[r2SCAN] tetragonal CaFe2Si2 (I4/mmm): % change in a per 1% change in cell volume = 0.34, percent c-axis strain at 1% volumetric strain = 0.32
[r2SCAN] hexagonal ScPtGe (P63mc): average atomic basin volume of scandium from Bader analysis = 10.6 Å^3, average atomic basin volume of platinum from Bader analysis = 24.6 Å^3, average atomic basin volume of germanium from Bader analysis = 17.2 Å^3